1. Cu2PuI8 (C2/m, #12): r2SCAN+U+rVV10 unit cell volume 864.2 Å³, number of atoms in the cell 22, volume per atom 39.28 Å³
2. edgarbaileyite (Hg6Si2O7): DFT (r2SCAN) unit cell volume (30 atoms) 512.1 Å³
3. TaGeC2 (P63mc, #186): PET-MAD-S 1.6 (machine-learned potential) conventional cell volume (8 atoms) 105.9 Å³, volume per atom 13.24 Å³
4. Ag3Al5Se9 (P21/c): r2SCAN+rVV10 cell volume 1648 Å³, number of formula units Z 4
5. LaTi2Ir2 (I4/mmm, #139): hybrid DFT (HSE06) unit-cell volume (Z = 2) 198.6 Å³
6. RbSnSb (P63mc, #186): DFT (r2SCAN) cell volume 235.1 Å³, number of formula units Z 2
7. BPS4 (I-4, #82): DFT-PBEsol cell volume (Z = 2) 222.5 Å³, volume per atom 18.54 Å³
8. α-MnTe: DFT (r2SCAN) volume of the conventional unit cell 97.88 Å³, number of formula units Z 2
9. C40 TaSi2 (P6422, #181): DFT (r2SCAN) volume of the conventional unit cell 129.7 Å³, number of atoms in the cell 9
10. LiThGeAs (P4/nmm): DFT (r2SCAN) unit cell volume 170.0 Å³, number of atoms in the cell 8
11. TaMoS3Se (P3m1, #156): rev-vdW-DF2 unit-cell volume 115.5 Å³, number of atoms in the cell 6
12. HfTiS4 (P-3m1, #164): optB88-vdW cell volume V 125.3 Å³, number of formula units Z 1